Computed values

Compound	Symmetry	Method	Result
In3CuP2Se2	P-4m2	r2SCAN+rVV10	calculated band gap 0.21 eV
amorphous Si72La28 oxynitride with 22% N	-	a learned potential	density 3.741 g/cm³; atomic number density 70.762 atoms/nm³; mean cation coordination number 4.850
PaSr2P3	C2/m	r2SCAN+rVV10	density 5.20 g/cm³; decomposition energy ΔE_d (compound minus competing phases) 24 meV per atom; atomization energy per atom 4.99 eV/atom
Co4CaSi6	I-42m	r2SCAN meta-GGA	principal EFG component V_zz at the Ca site 4.46 ×10²¹ V/m²; EFG asymmetry parameter η at the Ca site 0.00; absolute value of the nuclear quadrupole coupling constant of calcium 4.40 MHz; max. NQR freq. (Ca) 0.942 MHz; principal EFG component V_zz at the Co site -4.05 ×10²¹ V/m²; EFG asymmetry parameter η at the Co site 0.70